Calculated properties

amorphous Be0.9Ta0.1O1.15 on 4H-SiC; r2SCAN with hybrid band edges (remark: a learned potential made the glass; this method failed a lab check: barrier for electrons); electron barrier 1.791 eV
AuPt12Sb3 [P4/mmm, no. 123]; r2SCAN; nearest neighbours (Pt–Sb) 2.71 Å; nearest neighbours (Pt–Pt) 2.81 Å; nearest neighbours (Pt–Au) 2.85 Å
BiCa2MnO6 [C2/m, no. 12]; HSE06; sizes of the largest moments within atomic spheres (Mn) 3.29 μB
NaCl-type LaBi(100) on a monoclinic Y2GeO5(10-1) substrate; r2SCAN+rVV10 with HSE06 band edges (remark: this method failed a lab check: a barrier's change between two metals on one substrate); electron barrier 1.09 eV; hole barrier 4.77 eV